Calculated properties

cubic ReRb2Cl6 in Fm-3m, #225 was studied in MACE-MPA-0 (machine-learned potential), where its volume of the conventional unit cell (Z = 4) equals 1097 Å³.
Within Stillinger-Weber (force field), trigonal Hg3Cd3Se5Te in P3m1, #156 is found to have a cell volume (Z = 1) of 345.5 Å³.
Within r2SCAN, Ti4Ta2C3Sb3 in C2/c is found to have a cell volume V (Z = 4) of 730.6 Å³.
hexagonal GeSb2Te4 in R-3m was studied in LDA, where its unit cell volume (hexagonal axes, Z = 3) equals 603.6 Å³ and its volume per atom equals 28.74 Å³.
monoclinic HfK2Cl2I4 in C2/m, #12 was studied in rev-vdW-DF2, where its unit-cell volume (Z = 2) equals 653.5 Å³.
monoclinic SnPdAg2 in P2_1/m, #11 was studied in PBEsol, where its volume of the unit cell equals 137.6 Å³ and its number of formula units Z equals 2.
Within PBEsol, trigonal PdNa2C2 in P-3m1, #164 is found to have a cell volume of 89.65 Å³ and a number of formula units Z of 1.
trigonal Ni31Si12 in P321, #150 was studied in rVV10, where its unit cell volume equals 480.3 Å³ and its number of formula units Z equals 1.